Computed values

| Compound | Space group | Method | Result |
|---|---|---|---|
| rhombohedral KFe2IO6 | R3, rhombohedral | HISS | unit cell volume (hexagonal axes, 30 atoms) 392.7 Å³ |
| MnAlSi | I4mm | DFT (r2SCAN) | unit cell volume 503.6 Å³; number of formula units Z 14; volume per atom 11.99 Å³ |
| monoclinic C12H10Co2O11S2 | C2/c, monoclinic | r²SCAN+rVV10 | cell volume V 1505 Å³; number of atoms in the cell 148 |
| hexagonal Sc2GeN | P6_3/mmc, hexagonal | r²SCAN+rVV10 | volume of the unit cell (8 atoms) 121.8 Å³; volume per atom 15.22 Å³ |